DFT results

[hybrid DFT (HSE06)] CaNi(CO3)2 (space group R-3, #148): high-frequency dielectric constant = 2.90, optical index n = 1.70, birefringence = 0.207, sub-bandgap reflectance = 0.068, electronic polarizability volume = 9.76 Å³ per formula unit
[DFT (r2SCAN)] LiH (space group P63/mmc): high-frequency dielectric constant = 3.25, frequency of the lowest Γ-point optical mode = 349 cm^-1, highest zone-centre vibrational frequency including the LO shift = 1195 cm^-1, average frequency of the IR-active modes = 497 cm^-1 [experimental value: LiH (Fm-3m): electronic permittivity = 3.6 (table mostly at 300 K)]
[DFT (r2SCAN)] Na2MgGeO4 (space group Pc): high-frequency dielectric constant = 2.59, ionic dielectric constant ε_ion = 2.79, optical index n = 1.61, birefringence = 0.013, sub-bandgap reflectance = 0.055, electronic polarizability volume = 8.83 Å³ per formula unit
[hybrid DFT (HSE06)] lanthanum aluminum vanadium selenide (La3AlVSe7) (space group P63, #173): high-frequency dielectric constant = 6.99, optical index n = 2.64, birefringence = 0.007, sub-bandgap reflectance = 0.203, electronic polarizability volume = 48.6 Å³ per formula unit
[r2SCAN and r2SCAN+rVV10] SeO2 (space group P212121): high-frequency dielectric constant = 4.03, ionic dielectric constant ε_ion = 6.30, optical index n = 2.01, birefringence = 0.289, sub-bandgap reflectance = 0.112, electronic polarizability volume = 5.15 Å³ per formula unit [experimental value: SeO2 (P42/mbc): refractive index = 1.76 (at 589 nm), size of the birefringence = 0.03 (at 589 nm)]
[hybrid DFT (HSE06)] B4CO4 (space group I-4): high-frequency dielectric constant = 3.58, optical index n = 1.89, birefringence = 0.011, sub-bandgap reflectance = 0.095, electronic polarizability volume = 6.61 Å³ per formula unit
[hybrid DFT (HSE06)] LaSF (space group P4/nmm, #129): high-frequency dielectric constant = 4.94, optical index n = 2.22, birefringence = 0.220, sub-bandgap reflectance = 0.144, electronic polarizability volume = 7.77 Å³ per formula unit [experimental value: refractive index = 2.06 (tetragonal, PbFCl type, least principal value, immersion)]
[r2SCAN+U and HSE06] RbFeCr2O8 (space group Pnma): high-frequency dielectric constant = 3.82, ionic dielectric constant ε_ion = 7.11, optical index n = 1.95, birefringence = 0.136, sub-bandgap reflectance = 0.104, electronic polarizability volume = 20.3 Å³ per formula unit
[hybrid DFT (HSE06)] calcium gallium nitride (Ca3Ga2N4) (space group C2/c, #15): high-frequency dielectric constant = 5.32, optical index n = 2.31, birefringence = 0.088, sub-bandgap reflectance = 0.156, electronic polarizability volume = 17.3 Å³ per formula unit
[hybrid DFT (HSE06)] Mg4P6N12Te (space group I-43m, #217): high-frequency dielectric constant = 3.80, optical index n = 1.95, birefringence = 0.000, sub-bandgap reflectance = 0.104, electronic polarizability volume = 34.3 Å³ per formula unit
[DFT (r2SCAN)] DyMoO4F (space group P21/c, #14): high-frequency dielectric constant = 3.50, ionic dielectric constant ε_ion = 6.36, optical index n = 1.87, birefringence = 0.048, sub-bandgap reflectance = 0.092, electronic polarizability volume = 10.6 Å³ per formula unit
[r2SCAN+D3] strontium gallium sulfide (SrGa2S4) (space group Fddd, #70): high-frequency dielectric constant = 4.90